{"compound": "Sc2O2S", "space_group": "P63/mmc", "system": "interstitial Sc", "method": "r²SCAN with HSE06 band edges", "remark": "further charges may be stable", "ZPL for capture of a valence-band hole (initial charge state +1) [eV]": 1.77, "relaxation energy E_rel (hole capture, initial charge +1) [eV]": 0.48, "peak photon energy emitted if hole capture by the +1 charge state is radiative [eV]": 1.29, "PL band width W(300 K) for hole capture by the +1 state [eV]": 0.43}
{"compound": "barium magnesium arsenide Ba2MgAs2", "space_group": "Cmc2_1", "system": "native arsenic interstitial", "method": "r²SCAN+rVV10 with HSE06 band edges", "ZPL energy for electron capture by the +1 charge state [eV]": 0.77, "reorganization energy for electron capture by the q = +1 defect [eV]": 0.47}
{"compound": "Li4GeO4", "space_group": "Cmcm", "system": "Ge vacancy", "method": "r²SCAN with HSE06 band edges", "remark": "further charges may be stable", "ZPL for capture of a valence-band hole (initial charge state -2) [eV]": 3.40, "relaxation energy E_rel (hole capture, initial charge -2) [eV]": 1.15, "peak photon energy emitted if hole capture by the -2 charge state is radiative [eV]": 2.25, "PL band width W(300 K) for hole capture by the -2 state [eV]": 0.66}
{"compound": "silver copper aluminum selenide AgCuAl2Se4", "space_group": "I-42m", "system": "gadolinium at the silver position", "method": "r²SCAN with HSE06 band edges", "ZPL for capture of a valence-band hole (initial charge state 0) [eV]": 0.94, "relaxation energy E_rel (hole capture, initial charge 0) [eV]": 0.58, "mean phonon energy ħω for hole capture at q = 0 [meV]": 24, "lower bound to the Huang-Rhys S factor for hole capture at a centre in charge state 0": 24.4, "classical activation energy for non-radiative capture of a hole by the defect with charge 0 [eV]": 0.06}
{"compound": "Al4SnO7", "space_group": "Pmn21", "system": "In on Sn's site", "method": "r²SCAN with HSE06 band edges", "ZPL for capture of a valence-band hole (initial charge state -1) [eV]": 2.37, "relaxation energy E_rel (hole capture, initial charge -1) [eV]": 1.18, "mean phonon energy ħω for hole capture at q = -1 [meV]": 50, "lower bound to the Huang-Rhys S factor for hole capture at a centre in charge state -1": 23.4, "classical activation energy for non-radiative capture of a hole by the defect with charge -1 [eV]": 0.30, "peak photon energy emitted if hole capture by the -1 charge state is radiative [eV]": 1.19}
{"compound": "C2H4K2N2O5", "space_group": "P2_1/c", "system": "nitrogen vacancy, site multiplicity 4, Wyckoff letter e, coordinates 0.26 0.51 0.52", "method": "r²SCAN+rVV10 with HSE06 band edges", "ZPL energy for electron capture by the +1 charge state [eV]": 2.89, "reorganization energy for electron capture by the q = +1 defect [eV]": 1.24, "average vibrational quantum for electron capture by a centre of charge +1 [meV]": 112, "classical nonradiative multiphonon (NMP) barrier for electron capture in charge state +1 [eV]": 0.55, "peak photon energy emitted if electron capture by the +1 charge state is radiative [eV]": 1.65, "spectral width of the emission at T = 300 K (e⁻ capture, initial q = +1) [eV]": 0.89}
{"compound": "chalcopyrite BeSiP2", "system": "silicon vacancy", "method": "r²SCAN with HSE06 band edges", "remark": "further charges may be stable", "ZPL energy for electron capture by the +1 charge state [eV]": 0.94, "reorganization energy for electron capture by the q = +1 defect [eV]": 0.38, "average vibrational quantum for electron capture by a centre of charge +1 [meV]": 33, "lower bound on the Huang–Rhys factor S for electron capture in charge state +1": 11.4, "classical nonradiative multiphonon (NMP) barrier for electron capture in charge state +1 [eV]": 0.21, "peak photon energy emitted if electron capture by the +1 charge state is radiative [eV]": 0.56}
{"compound": "indium tin oxide In2SnO5", "space_group": "Cmcm", "system": "nitrogen at the oxygen position, Wyckoff 4c, x = 0, y = 0.75, z = 0.25", "method": "r²SCAN with HSE06 band edges", "ZPL for capture of a valence-band hole (initial charge state -1) [eV]": 1.66, "relaxation energy E_rel (hole capture, initial charge -1) [eV]": 0.64, "mean phonon energy ħω for hole capture at q = -1 [meV]": 47, "lower bound to the Huang-Rhys S factor for hole capture at a centre in charge state -1": 13.6, "classical activation energy for non-radiative capture of a hole by the defect with charge -1 [eV]": 0.40, "peak photon energy emitted if hole capture by the -1 charge state is radiative [eV]": 1.02}